First-principles data

According to DFT (r2SCAN), CaPdAs in P6_3/mmc, hexagonal has a reflectance (450 nm) of 37 %, a reflectance (550 nm) of 42 %, a reflectance (633 nm) of 38 % and a reflectance (650 nm) of 35 %.

According to DFT (r2SCAN), Ba2Ag2Au4Al in I4/mmm, tetragonal has a unscreened plasma energy of free electrons of 4.89 eV, a least unscreened plasma energy over polarisations of 3.92 eV, a lowest plasmon of 10.18 eV, a plasmonic quality −ε1/ε2 at 633 nm of 0.55, a sunlight absorbed by an opaque piece of 38 % and a daylight through a 10 nm film of 36 %.

According to r²SCAN with HSE06 band edges, a boron-site vacancy in Lu3B5O12 in Pmna, orthorhombic (site 8i at 0.2 0.47 0.85) (remark: further charges may be stable) has a transition level above valence band (+2/+1) of 0.54 eV, a transition level below conduction band (+2/+1) of 6.63 eV, a transition level above valence band (+1/-1) of 1.43 eV, a transition level below conduction band (+1/-1) of 5.74 eV, a transition level above valence band (-1/-2) of 2.07 eV and a transition level below conduction band (-1/-2) of 5.10 eV.

At the r²SCAN with HSE06 band edges level, boron at the germanium position in Ga2GeSe in I-42d, tetragonal (in the growth that favours it most) shows a formation energy with Fermi level in mid gap of 0.94 eV.

At the r²SCAN+U level, Zn3Fe14O24 in Imm2, orthorhombic shows a computed band gap of 1.6 eV.

According to DFT (r2SCAN), LaRu2As2 in I4/mmm, tetragonal has a plasma energy (a) of 3.5 eV and a plasma energy (c) of 5.4 eV.

At the DFT (r2SCAN) level, YFe2Si2 in I4/mmm, tetragonal (no spin) shows a volume of 15 Å³ per atom.

According to r²SCAN+U+rVV10, RbCdVBr6 in C2, monoclinic has a hole mass (along b) of 8.8 m_e and a hole mass (at 5° from a) of 23 m_e.

According to r²SCAN+rVV10, RbNaVTe3 in Cmcm, orthorhombic has an energy above hull of 101 meV/atom, a cohesive energy of 3.18 eV/atom, a density of 4.13 g/cm³ and a formation energy with spin-orbit coupling of -0.772 eV/atom.

At the DFT (r2SCAN) level, CdSn3S4 in P4/mmm shows a lowest optical phonon at the zone centre (negative if imaginary) of -85.90 cm⁻¹.

According to hybrid DFT (HSE06), Gd2WO6 in P2/c, monoclinic has an electronic permittivity of 4.34, a refractive index of 2.08, a birefringence of 0.090, a reflectance below the gap of 0.123 and an electronic polarisability of 14.6 Å³ per formula unit.

According to r²SCAN with HSE06 band edges, manganese at the rhodium position in ZnRh2Se4 in Fd-3m, cubic has a unpaired electrons (charge +1) of 3, a unpaired electrons (charge 0) of 4 and a unpaired electrons (charge -1) of 5.

According to DFT (r2SCAN), La3Fe2Al3 in C2/m has a magnetisation of 0.23 T and a spin polarisation at Fermi level of -22 %.

At the PBEsol+DMFT level, Mn2FePtCo2 in P4mm, tetragonal shows a largest lasting moment of a d shell in the paramagnet of 3.528 μB and a largest instantaneous moment of a d shell of 3.694 μB.

According to HSEsol, neutral tin on the silicon site (site 9 of 10) in SnGe3Si10 in R3m, rhombohedral (42-atom cell) has a density of states within about 0.4 eV of the Fermi level of 0.051 states/eV per atom.

At the r²SCAN+rVV10 level, GeTeSe in P1, triclinic (at 300 K) shows a lattice thermal conductivity (a) of 4.8 W/(m K), a lattice thermal conductivity (b) of 1.6 W/(m K) and a lattice thermal conductivity (c) of 0.75 W/(m K).

According to DFT (r2SCAN), K2Na2Ba3SrIr12Ge12 in P4mm, tetragonal has a volume of 21 Å³ per atom.

At the r²SCAN+U level, K2Fe4O7 in P-31m shows a free energy of adsorbed OH of 0.73 eV, an overpotential of oxygen evolution of 0.98 V, a free energy of the step from OH to O of 2.21 eV and a distance from 1.6 eV of the free energy of the step from OH to O of 0.61 eV.

At the hybrid DFT (HSE06) level, C28H24N8O10Zn in P-1, triclinic shows a computed band gap of 2.9 eV.

At the r²SCAN+rVV10 level, Rb2(O2)Br2 in P-3m1, trigonal shows an effective density of valence states at 300 K of 1.9e+20 per cm³, a distance to the next valence band of its spin of 0.01 eV and a distance to the valence top of the other spin of 0.01 eV.

At the hybrid DFT (HSE06) level, FeRhNbO6 in P4_2nm, tetragonal shows a sizes of the largest moments within atomic spheres (Fe) of 4.03 μB and a sizes of the largest moments within atomic spheres (Rh) of 0.55 μB.

According to DFT (r2SCAN), La2RuP in Amm2 has an electrons per atom (filled shells, La 5d) of 2.1, a band centre from the Fermi level (filled shells, La 5d) of -2.19 eV, an electrons per atom (filled shells, La 4f) of 0.2, a band centre from the Fermi level (filled shells, La 4f) of -1.60 eV, an electrons per atom (filled shells, Ru 4d) of 7.4 and a band centre from the Fermi level (filled shells, Ru 4d) of -1.85 eV.

According to DFT (r2SCAN), calcite-type GaBO3 in R-3c (at 300 K) has a lattice thermal conductivity within one 100 nm grain (a) of 12 W/(m K), a lattice thermal conductivity within one 100 nm grain (b) of 12 W/(m K) and a lattice thermal conductivity within one 100 nm grain (c) of 10 W/(m K).

According to optB88-vdW, Nb2TaVGe2 in Immm, orthorhombic has a density of states within about 0.2 eV of the Fermi level of 0.649 states/eV per atom.